DFT results

r2SCAN predicts that AuNiRhSc in Pmmm has a ⟨V_Bader⟩(Sc) of 9.5 Å^3, a ⟨V_Bader⟩(Ni) of 12.8 Å^3, a ⟨V_Bader⟩(Rh) of 17.6 Å^3 and a ⟨V_Bader⟩(Au) of 19.6 Å^3.
r2SCAN predicts that Co₄Ga₂Nb₃ in P-3m1 has a ⟨V_Bader⟩(Nb) of 14.1 Å^3, a ⟨V_Bader⟩(Co) of 13.3 Å^3 and a ⟨V_Bader⟩(Ga) of 13.8 Å^3.
r2SCAN gives AgGa14Al in P4/mmm a ⟨V_Bader⟩(Ag) of 18.6 Å^3, a ⟨V_Bader⟩(Ga) of 17.7 Å^3 and a ⟨V_Bader⟩(Al) of 14.3 Å^3.
r2SCAN gives La₃Si₂ in Immm a ⟨V_Bader⟩(La) of 26.8 Å^3 and a ⟨V_Bader⟩(Si) of 29.8 Å^3.
r2SCAN gives GeSrZn in P6₃/mmc a ⟨V_Bader⟩(Sr) of 20.0 Å^3, a ⟨V_Bader⟩(Zn) of 20.9 Å^3 and a ⟨V_Bader⟩(Ge) of 32.4 Å^3.
r2SCAN predicts that In₄Rh₅Ta in P4/mmm has a ⟨V_Bader⟩(Ta) of 13.4 Å^3, a ⟨V_Bader⟩(Rh) of 18.0 Å^3 and a ⟨V_Bader⟩(In) of 15.1 Å^3.
r2SCAN predicts that AlNiTa₄ in P4/mcc has a ⟨V_Bader⟩(Ta) of 17.3 Å^3, a ⟨V_Bader⟩(Ni) of 14.3 Å^3 and a ⟨V_Bader⟩(Al) of 13.0 Å^3.
r2SCAN+U+rVV10 gives As₂F₁₂Mn in P-1 a ⟨V_Bader⟩(Mn) of 10.0 Å^3, a ⟨V_Bader⟩(As) of 5.1 Å^3 and a ⟨V_Bader⟩(F) of 13.6 Å^3.